CaPdSn4 (Cmcm, #63) by PBEsol => volume of the conventional unit cell 585.3 Å³, number of atoms in the cell 24, volume per atom 24.39 Å³
VSi3C4 (P3m1, #156) by GFN1-xTB (tight binding) => unit cell volume (16 atoms) 177.7 Å³, volume per atom 11.11 Å³
CsFeO2 (Pbcm, #57) by r²SCAN+U => unit cell volume (Z = 8) 600.3 Å³
Sn7SBr12 (R-3) by r²SCAN+rVV10 => unit cell volume (hexagonal axes, Z = 3) 2038 Å³, volume per atom 33.96 Å³
InGa (Pmmm, #47) by r2SCAN => unit cell volume 44.28 Å³, number of atoms in the cell 2
YSc3Al4Pb4 (Cm, #8) by r2SCAN => cell volume 552.4 Å³, number of formula units Z 2, volume per atom 23.02 Å³
Al4PAsSb2 (Pmm2, #25) by r2SCAN => volume of the unit cell (8 atoms) 202.7 Å³
U (Im-3m, #229) by vdW-DF2 => conventional cell volume (2 atoms) 48.02 Å³, volume per atom 24.01 Å³
Hf3Mo2Ga3 (P6_3/mcm, #193) by PET-OMat-S (machine-learned potential) => volume of the unit cell 282.6 Å³, number of atoms in the cell 16
Zr2Ti4CuAgN2 (I4/mmm, #139) by PET-MAD-S 1.6 (machine-learned potential) => unit cell volume (20 atoms) 298.5 Å³
SrNiSi (P6_3/mmc, #194) by r2SCAN => cell volume V 129.1 Å³, number of formula units Z 2
Cs3RbZn2F9 (P-3m1, #164) by r2SCAN => unit cell volume (15 atoms) 264.1 Å³
Na2PtH4 (I4/mmm, #139) by PBEsol => conventional cell volume (14 atoms) 179.0 Å³, volume per atom 12.78 Å³
Au2Cu (I4/mmm, #139) by PBEsol => unit cell volume 90.87 Å³, number of atoms in the cell 6
Mg4V4SiP15O48 (P1, #1) by r²SCAN+U => unit cell volume (72 atoms) 863.3 Å³
NiPdIn4 (P4/mmm, #123) by LAK => cell volume V 133.9 Å³, number of atoms in the cell 6
wurtzite ZnS (P63mc) by r2SCAN => unit cell volume (Z = 2) 78.27 Å³, volume per atom 19.57 Å³
SnGeSSe3 (Pm, #6) by rVV10 => unit cell volume 293.4 Å³, number of formula units Z 2
B1 PbSe by PBEsol => cell volume V 227.4 Å³, number of atoms in the cell 8, volume per atom 28.42 Å³
Ca2STe (R3m, #160) by revTPSS => cell volume V (hexagonal axes, 12 atoms) 448.5 Å³
Cd3Be2Se4Te (R3m, #160) by HISS+SOC => cell volume (hexagonal axes, 30 atoms) 746.3 Å³
MgCdZn4Te6 (P3m1) by WC => conventional cell volume 366.7 Å³, number of atoms in the cell 12, volume per atom 30.56 Å³
K3PaNp2O9 (C2, #5) by r²SCAN+U => unit cell volume (Z = 2) 482.7 Å³
MnFe3In4 (P4/mmm, #123) by PBEsol => unit cell volume (8 atoms) 126.7 Å³